| compound | space group | method | result |
|---|---|---|---|
| In3Ga3N4As2 | P3m1 | PET-OMAD-S (machine-learned potential) | unit cell volume 203.4 Å³; number of formula units Z 1 |
| bismuth yttrium scandium oxide (Bi2YScO6) | P3m1 | DFT (PBE) | unit-cell volume 142.0 Å³; number of atoms in the cell 10 |
| HfSSe | P2/m | PBE+D3(BJ) | volume of the conventional unit cell 137.6 Å³; number of formula units Z 2 |
| CaBSbO5 | P3121 | SevenNet-l3i5 (machine-learned potential) | unit cell volume 314.4 Å³; number of formula units Z 3 |
| cadmium indium palladium silicide (CdInPd3Si) | R3m | DFT (PBEsol) | unit cell volume (hexagonal axes, 18 atoms) 293.4 Å³; volume per atom 16.30 Å³ |
| ordered InAs0.25Sb0.75 | Pmm2 | r2SCAN meta-GGA | unit cell volume (8 atoms) 267.9 Å³; volume per atom 33.49 Å³ |
| indium lithium manganese oxide (InLiMn2O4) | Pmm2 | DFT (PBEsol) | conventional cell volume 86.64 Å³; number of formula units Z 1 |
| Zr2ZnAl intermetallic | P4/mmm | r2SCAN meta-GGA | cell volume 74.98 Å³; number of formula units Z 1 |
| Mo2S2SeTe | P3m1 | r2SCAN+D3(BJ) | volume of the conventional unit cell 121.4 Å³; number of formula units Z 1; volume per atom 20.23 Å³ |
| Sr2Ni intermetallic | Pnma | r2SCAN+rVV10 | unit cell volume (12 atoms) 435.7 Å³ |
| Ni5Al3 intermetallic | Im-3m | r2SCAN meta-GGA | cell volume V (16 atoms) 181.4 Å³; volume per atom 11.34 Å³ |
| hafnium lead silicide (Hf10PbSi) | C2/m | HSE12s | unit cell volume (24 atoms) 523.8 Å³ |
| SrHfMoO6 | F-43m | DFT (PBEsol) | unit cell volume 498.6 Å³; number of atoms in the cell 36 |
| Ge2Te3 | P-31m | rev-vdW-DF2 | unit cell volume (Z = 2) 294.7 Å³ |
| indium aluminum sulfide (InAlS3) | R32 | PET-OMAD-S (machine-learned potential) | cell volume V (hexagonal axes) 584.0 Å³; number of atoms in the cell 30; volume per atom 19.47 Å³ |
| scandium ruthenium iron oxide (ScRuFe2O6) | R3 | PET-OMat-S (machine-learned potential) | volume of the unit cell (hexagonal axes) 330.6 Å³; number of atoms in the cell 30 |
| Ge3C | P3m1 | optB88-vdW | cell volume (Z = 1) 72.41 Å³ |
| LiAg intermetallic | R-3m | PET-MAD-S 1.6 (machine-learned potential) | volume of the unit cell (hexagonal axes) 96.24 Å³; number of formula units Z 3 |
| niobium nickel nitride (Nb3NiN) | Cmcm | r2SCAN meta-GGA | unit-cell volume (Z = 4) 276.6 Å³ |
| europium silver gallium germanide (EuAg2GaGe) | I4mm | DFT (PBEsol) | cell volume V (Z = 2) 200.0 Å³ |
| hafnium platinum sulfide (HfPt2S6) | P-31m | MACE-MPA-0+D3(BJ) (machine-learned potential) | unit-cell volume 176.4 Å³; number of formula units Z 1 |
| Zn4CuAg3 intermetallic | R-3m | SevenNet-0 (machine-learned potential) | unit cell volume (hexagonal axes) 376.8 Å³; number of atoms in the cell 24; volume per atom 15.70 Å³ |
| Rb2TeF4Br2 | I4/mmm | vdW-DF3-opt2 | unit cell volume (Z = 2) 491.8 Å³ |
| chalcopyrite MgSiN2 | - | DFT-LDA | unit-cell volume (16 atoms) 166.5 Å³; volume per atom 10.41 Å³ |
| lanthanum yttrium phosphide (LaY3P4) | I4/mmm | DFT (PBE) | unit cell volume 384.5 Å³; number of formula units Z 2 |
| PdCu3 intermetallic | Pmmm | EAM (force field) | unit cell volume 50.88 Å³; number of formula units Z 1 |
| Si | Pbam | r2SCAN+rVV10 | cell volume 650.9 Å³; number of atoms in the cell 32 |
| chalcopyrite CuInSe2 | - | r2SCAN meta-GGA | cell volume V (Z = 4) 393.0 Å³; volume per atom 24.56 Å³ |
| β-AgBiSe2 | - | DFT (PBEsol) | volume of the unit cell (hexagonal axes) 285.1 Å³; number of formula units Z 3 |
| manganese niobium fluoride (MnNbF6) | Fm-3m | DFT (PBE) | unit cell volume 556.2 Å³; number of formula units Z 4 |
| cobalt hydride (Co4H) | Pm-3m | r2SCAN meta-GGA | volume of the unit cell (5 atoms) 44.95 Å³ |
| LuAlO3 | R3m | DFT (PBE) | volume of the conventional unit cell (hexagonal axes, Z = 3) 174.4 Å³ |